Computed values

Ba2Mg0.5Zn0.5TeO6 (space group Fm-3m), random alloy | DFT-HSE06 | calculated band-gap energy (incl. SOC) 3.21 eV | calculated bowing constant of the band gap 0.33 eV
orthorhombic InPtSr (space group Pnma, No. 62), (010) surface, t_film = 6.8 Å | TM (remark: doubtful: it includes the strain energy of another functional's geometry) | specific surface energy 0.99 J m⁻²
monoclinic In₅RbS₈ (space group C2/m, No. 12) | DFT-r2SCAN | ΔE_hull 0.0 meV/atom | cohesive energy 3.49 eV/atom | density 4.50 g cm⁻³
tetragonal MgCa₂AsN (space group P4/mmm, No. 123) | DFT-r2SCAN | abs(C_Q) for Mg 28.4 MHz | highest nuclear quadrupole resonance frequency of magnesium 8.51 MHz | electric field gradient (EFG) V_zz at arsenic nuclei -11.3 ×10²¹ V/m² | EFG asymmetry parameter η at the As site 0.00 | abs(C_Q) for As 85.1 MHz | highest nuclear quadrupole resonance frequency of arsenic 42.5 MHz
N-doped NiGe(010)/Ge(001) interface (N on Ge site), at a coverage of 1.55 × 10¹⁴ atoms cm⁻² | DFT-HSE06 (remark: another sort of site lies lower; an idealized interface; the same calculation in r2SCAN failed its lab check) | Φ_Bn 0.67 eV | hole barrier height 0.08 eV
monoclinic CuK₂RbF₆ (space group P2₁/c, No. 14) | DFT-HSE06 | calculated band gap 4.32 eV
SrLaAsS (space group R3m) | r2SCAN+rVV10 | abs(C_Q) for La 14.8 MHz | highest nuclear quadrupole resonance frequency of lanthanum 3.17 MHz | electric field gradient (EFG) V_zz at arsenic nuclei 2.62 ×10²¹ V/m² | EFG asymmetry parameter η at the As site 0.00 | abs(C_Q) for As 19.7 MHz | highest nuclear quadrupole resonance frequency of arsenic 9.84 MHz
RbNiSnS3 (space group P21/m) | r2SCAN+rVV10 | magnitude of the spin contribution to the nickel magnetic moment in the presence of SOC 0.77 μ_B